At the r2SCAN meta-GGA level, Mg6CuIn2 (P-62m) shows a volume of the conventional unit cell of 188.5 Å³ and a number of atoms in the cell of 9.

According to r2SCAN meta-GGA, Pb4CdS3Se2 (I4mm) has a volume of the conventional unit cell of 533.5 Å³ and a number of formula units Z of 2.

At the EAM (force field) level, Ni2Cu7 (P-31m) shows a volume of the conventional unit cell (9 atoms) of 105.4 Å³ and a volume per atom of 11.71 Å³.

At the r2SCAN meta-GGA level, Cu2Si (copper silicide) (Immm, No. 71) shows a volume of the conventional unit cell (Z = 2) of 71.65 Å³.

At the r2SCAN+rVV10 level, P5N5Br10 (P-1, No. 2) shows a volume of the conventional unit cell of 1020 Å³ and a number of atoms in the cell of 40.

At the r2SCAN meta-GGA level, Ag2CuGaS4 (silver copper gallium sulfide) (I-4, No. 82) shows a volume of the conventional unit cell (Z = 2) of 329.8 Å³.

According to PET-OMAD-S (machine-learned potential), Sr2CdSb2 (strontium cadmium antimonide) (Cmc2_1, No. 36) has a volume of the conventional unit cell (Z = 4) of 651.4 Å³.

According to PET-MAD-S 1.6 (machine-learned potential), BaAu2 (P6/mmm) has a volume of the conventional unit cell of 84.72 Å³ and a number of atoms in the cell of 3.

According to r2SCAN+rVV10, K3NaMg2Cl8 (potassium sodium magnesium chloride) (P-3m1, No. 164) has a volume of the conventional unit cell of 394.5 Å³ and a number of atoms in the cell of 14.

According to r2SCAN+D3(BJ), C7H8S (P2_1, No. 4) has a volume of the conventional unit cell (32 atoms) of 326.8 Å³.

According to DFT (PBEsol), Zn3CdHg6S4Te6 (Pm, No. 6) has a volume of the conventional unit cell of 574.4 Å³, a number of formula units Z of 1 and a volume per atom of 28.72 Å³.

According to PET-OMat-S (machine-learned potential), VAl2 (Cmmm) has a volume of the conventional unit cell (Z = 4) of 175.3 Å³.

According to HSE06 hybrid DFT, Na3Mn2SbO6 (C2/m, No. 12) has a volume of the conventional unit cell (24 atoms) of 282.2 Å³.

According to DFT (PBE), Ta2CuAl intermetallic (Pmmm, No. 47) has a volume of the conventional unit cell (Z = 1) of 63.97 Å³.

At the HSEsol level, ZnZrRh intermetallic (P4/nmm, No. 129) shows a volume of the conventional unit cell of 95.68 Å³ and a number of atoms in the cell of 6.

At the r2SCAN meta-GGA level, WS2O (P4/mmm) shows a volume of the conventional unit cell (4 atoms) of 83.22 Å³.

According to SevenNet-0+D3(BJ) (machine-learned potential), Pt5S8Se2 (P-3m1, No. 164) has a volume of the conventional unit cell of 270.4 Å³ and a number of formula units Z of 1.

At the r2SCAN meta-GGA level, Sc3C4 (scandium carbide) (P4/mmm, No. 123) shows a volume of the conventional unit cell of 84.49 Å³ and a number of formula units Z of 1.

According to PW91, antifluorite sodium sulphide (Fm-3m, No. 225) has a volume of the conventional unit cell of 282.2 Å³, a number of formula units Z of 4 and a volume per atom of 23.52 Å³.

According to DFT (PBE), Sn3In intermetallic (Pm-3m, No. 221) has a volume of the conventional unit cell of 111.8 Å³, a number of formula units Z of 1 and a volume per atom of 27.95 Å³.

At the r2SCAN meta-GGA level, Cu2CdSiSe4 (I-42m, No. 121) shows a volume of the conventional unit cell of 358.2 Å³, a number of atoms in the cell of 16 and a volume per atom of 22.39 Å³.

According to DFT-LDA, WSiC2 (P3m1, No. 156) has a volume of the conventional unit cell (Z = 2) of 90.28 Å³ and a volume per atom of 11.29 Å³.

At the HSE06 hybrid DFT level, Sr4ZrN4 (strontium zirconium nitride) (P-1, No. 2) shows a volume of the conventional unit cell (18 atoms) of 354.1 Å³.

At the PET-OMAD-S (machine-learned potential) level, Nb3Mo3PbGe (R3) shows a volume of the conventional unit cell (hexagonal axes, 24 atoms) of 401.9 Å³.